Within r2SCAN, ZnIn6Ga (Amm2, No. 38) is found to have a ρλ along the worst axis of 8.67 ×10⁻¹⁶ Ω m².
Within r2SCAN, La3RhCu (P21/c, No. 14) is found to have a ρλ along the worst axis of 42.1 ×10⁻¹⁶ Ω m².
Within r2SCAN, Ti2MoIn (P4/mmm, No. 123) is found to have a ρλ along the worst axis of 14.8 ×10⁻¹⁶ Ω m².
Within r2SCAN, ScPdGa (Pnma, No. 62) is found to have a ρλ along the worst axis of 21.7 ×10⁻¹⁶ Ω m².
Nb2Si (I4/mcm, No. 140) was studied in r2SCAN, where its ρλ along the worst axis equals 20.5 ×10⁻¹⁶ Ω m².
Sc3Ir7Si4 (C2/m, No. 12) was studied in r2SCAN, where its ρλ along the worst axis equals 57.6 ×10⁻¹⁶ Ω m².
Ca2ZnP (Amm2, No. 38) was studied in r2SCAN, where its ρλ along the worst axis equals 294 ×10⁻¹⁶ Ω m².
GeIrO4 (Cmmm, No. 65) was studied in r2SCAN, where its ρλ along the worst axis equals 53.4 ×10⁻¹⁶ Ω m².